Simulation summary

With DFT (r2SCAN), we obtain for LiIrTl2H6 (P-3m1, no. 164) an occupation n_1s per H atom of 1.2 and a H 1s-band center vs. VBM (occupied states) of -3.20 eV.
With r²SCAN+rVV10, we obtain for AcInSn2Br8 (P-1) an occupation n_5s per Sn atom of 1.9, a Sn 5s-band center vs. VBM (occupied states) of -5.31 eV, an occupation n_5p per Sn atom of 1.5, an occupation n_4p per Br atom of 5.3 and a Br 4p-band center vs. VBM (occupied states) of -2.52 eV.
With r²SCAN+U, we obtain for BiCuCr2O8 (I-4m2, no. 119) an occupation n_6s per Bi atom of 1.7, a Bi 6s-band center vs. VBM (occupied states) of -8.55 eV, an occupation n_6p per Bi atom of 1.0, a Bi 6p-band center vs. VBM (occupied states) of -5.61 eV, an occupation n_3d per Cu atom of 9.8 and a Cu 3d-band center vs. VBM (occupied states) of -0.45 eV.
With DFT (r2SCAN), we obtain for Na2ThGeS4 (P2/m, no. 10) an occupation n_3p per S atom of 4.7 and a S 3p-band center vs. VBM (occupied states) of -2.33 eV.
Calculations on Y(CH3ON)2(HCO2)3 (C2) with DFT (r2SCAN) yield an occupation n_2p per N atom of 4.1, a N 2p-band center vs. VBM (occupied states) of -5.16 eV, an occupation n_1s per H atom of 0.7, a H 1s-band center vs. VBM (occupied states) of -5.97 eV, an occupation n_4d per Y atom of 1.1 and an Y 4d-band center vs. VBM (occupied states) of -3.83 eV.
Calculations on TaV2Pt (P42/mmc, no. 131) with DFT (r2SCAN) yield an occupation n_5d per Ta atom of 4.1, a DOS-weighted average of E − EF over occupied Ta 5d states of -2.66 eV, an occupation n_3d per V atom of 3.9, a DOS-weighted average of E − EF over occupied V 3d states of -1.60 eV, an occupation n_5d per Pt atom of 8.7 and a DOS-weighted average of E − EF over occupied Pt 5d states of -4.56 eV.
With DFT (r2SCAN), we obtain for HfFeGe (P-62m, no. 189) an occupation n_5d per Hf atom of 3.2, a DOS-weighted average of E − EF over occupied Hf 5d states of -2.56 eV, an occupation n_3d per Fe atom of 6.8, a DOS-weighted average of E − EF over occupied Fe 3d states of -2.19 eV, an occupation n_4s per Ge atom of 1.3 and a DOS-weighted average of E − EF over occupied Ge 4s states of -9.62 eV.
With DFT (r2SCAN), we obtain for Sc2GaAl3 (Fmmm) an occupation n_3d per Sc atom of 2.0, a DOS-weighted average of E − EF over occupied Sc 3d states of -1.81 eV, an occupation n_4s per Ga atom of 1.0, a DOS-weighted average of E − EF over occupied Ga 4s states of -7.33 eV, an occupation n_4p per Ga atom of 2.4 and a DOS-weighted average of E − EF over occupied Ga 4p states of -3.35 eV.
Calculations on Ca2RhAu3Ga4 (P-4m2) with DFT (r2SCAN) yield an occupation n_4p per Ga atom of 2.5 and a DOS-weighted average of E − EF over occupied Ga 4p states of -3.27 eV.
With DFT (r2SCAN), we obtain for Hf2Ni9Zn (P4/mmm, no. 123) an occupation n_5d per Hf atom of 3.3, a DOS-weighted average of E − EF over occupied Hf 5d states of -3.13 eV, an occupation n_3d per Ni atom of 8.9, a DOS-weighted average of E − EF over occupied Ni 3d states of -1.92 eV, an occupation n_3d per Zn atom of 10 and a DOS-weighted average of E − EF over occupied Zn 3d states of -7.13 eV.
With DFT (r2SCAN), we obtain for CaRh3SnSi (P-6m2, no. 187) an occupation n_4d per Rh atom of 8.5, a DOS-weighted average of E − EF over occupied Rh 4d states of -2.49 eV, an occupation n_5s per Sn atom of 1.4, a DOS-weighted average of E − EF over occupied Sn 5s states of -8.20 eV, an occupation n_5p per Sn atom of 2.7 and a DOS-weighted average of E − EF over occupied Sn 5p states of -3.56 eV.
Calculations on Pt2Te (P63/mmc, no. 194) with DFT (r2SCAN) yield an occupation n_5d per Pt atom of 9.0, a DOS-weighted average of E − EF over occupied Pt 5d states of -3.26 eV, an occupation n_5s per Te atom of 1.8, a DOS-weighted average of E − EF over occupied Te 5s states of -12.51 eV, an occupation n_5p per Te atom of 3.9 and a DOS-weighted average of E − EF over occupied Te 5p states of -4.92 eV.